Simulation summary

PET-MAD-S 1.6 (machine-learned potential) run on ScPtAl [P-62m] finished: conventional cell volume = 157.6 Å³, number of atoms in the cell = 9
PET-OMAD-S (machine-learned potential) run on Rh5Pt3 [I4/mmm, tetragonal] finished: unit cell volume (16 atoms) = 224.2 Å³
r²SCAN+rVV10 run on InAlSe2S [Cc] finished: conventional cell volume = 517.6 Å³, number of formula units Z = 4
r²SCAN run on ReW2Si [P42/mmc, tetragonal] finished: cell volume = 116.7 Å³, number of formula units Z = 2
r²SCAN run on InCuO [I4/mmm, tetragonal] finished: volume of the unit cell (Z = 8) = 389.8 Å³, volume per atom = 16.24 Å³
r²SCAN+rVV10 run on Fe3Co3Ge2 [P-4m2] finished: cell volume V = 90.88 Å³, number of formula units Z = 1, volume per atom = 11.36 Å³
MACE-MPA-0 (machine-learned potential) run on AlGa2PAs2 [Pm, monoclinic] finished: unit-cell volume = 271.2 Å³, number of atoms in the cell = 12
HSE06+D3 run on NbLi4S2Cl3 [R3m, rhombohedral] finished: unit cell volume (hexagonal axes) = 445.5 Å³, number of formula units Z = 3, volume per atom = 14.85 Å³
LDA run on Cd2Hg2ZnS5 [Imm2] finished: unit cell volume = 465.5 Å³, number of formula units Z = 2
GGA-PBEsol run on Cu3Ta [Pm-3m, cubic] finished: cell volume (Z = 1) = 53.37 Å³
r²SCAN run on La3MnW5ReO24 [P1] finished: cell volume (Z = 1) = 500.5 Å³
r²SCAN run on Bi3YO6 [Im-3m, cubic] finished: cell volume = 1329 Å³, number of formula units Z = 8
GGA-PBEsol run on Pt2ThSi2 [P4/nmm, tetragonal] finished: conventional cell volume = 176.0 Å³, number of formula units Z = 2, volume per atom = 17.60 Å³
PET-MAD-S 1.6 (machine-learned potential) run on MgBaF2Br2 [Cm, monoclinic] finished: unit cell volume = 565.1 Å³, number of formula units Z = 4
r²SCAN+rVV10 run on C14H26MgO20S2 [P-1, triclinic] finished: unit cell volume (63 atoms) = 589.7 Å³
rVV10 run on GaSnInF6 [P3, trigonal] finished: unit cell volume (9 atoms) = 146.1 Å³, volume per atom = 16.23 Å³
r²SCAN run on Zn2CaSi4As6 [P3, trigonal] finished: unit cell volume = 316.7 Å³, number of atoms in the cell = 13
r²SCAN+rVV10 run on Hf3GeN [Cmcm, orthorhombic] finished: volume of the unit cell = 319.6 Å³, number of formula units Z = 4, volume per atom = 15.98 Å³
r²SCAN run on Ru2MgY2 [Immm, orthorhombic] finished: unit cell volume = 210.9 Å³, number of atoms in the cell = 10, volume per atom = 21.09 Å³
PET-OMAD-S+D3(BJ) (machine-learned potential) run on ZnCdTe2 [P-4m2, tetragonal] finished: conventional cell volume = 119.4 Å³, number of formula units Z = 1
r²SCAN run on Al2Fe3Si3 [P-1, triclinic] finished: cell volume V (Z = 2) = 191.4 Å³, volume per atom = 11.96 Å³
GGA-PBE run on AlMnLa2O6 [R-3, rhombohedral] finished: conventional cell volume (hexagonal axes) = 351.7 Å³, number of atoms in the cell = 30, volume per atom = 11.72 Å³
r²SCAN+D3 run on CuAl2-type FeGe2 finished: cell volume V (12 atoms) = 168.0 Å³, volume per atom = 14.00 Å³
GGA-PBEsol run on Cu3Ti [Pm-3m, cubic] finished: unit cell volume (4 atoms) = 51.53 Å³
SevenNet-0 (machine-learned potential) run on MgZnSc4N4F4 [F-43m] finished: unit cell volume = 755.4 Å³, number of atoms in the cell = 56
rev-vdW-DF2 run on hexagonal GeSb4Te7 [P-3m1] finished: unit-cell volume (Z = 1) = 379.7 Å³
GGA-PBEsol run on Cu3Ru3Nb2 [P-3m1] finished: cell volume = 220.1 Å³, number of formula units Z = 2, volume per atom = 13.76 Å³
r²SCAN+rVV10 run on Hf3YN4 [Pm-3m, cubic] finished: unit cell volume (8 atoms) = 97.04 Å³
PBE+D3 run on SiI4 [Pa-3] finished: conventional cell volume = 1638 Å³, number of formula units Z = 8, volume per atom = 40.96 Å³
r²SCAN run on Y6InAlN8 [C2/m] finished: conventional cell volume (32 atoms) = 435.1 Å³
r²SCAN run on Hf2Ta4Ge3C3 [C2/c] finished: conventional cell volume (Z = 4) = 701.3 Å³, volume per atom = 14.61 Å³
r²SCAN run on HgSr2PAs [Cmc21, orthorhombic] finished: unit-cell volume (Z = 4) = 560.8 Å³